Simulation summary

[r2SCAN meta-GGA] Ag2Ga3 [P-3m1]: width of the energy range where the principal components of Re ε differ in sign = 0.00 eV, avg. Im ε_inter for λ from 800 to 2500 nm = 44
[LAK] Al2Cr [Pnma, No. 62], spins alternating (010) planes (remark: doubtful: it includes the strain energy of another functional's geometry): energy referenced to the state obtained from a ferromagnetic (FM) initial guess = -237.1 meV per Cr atom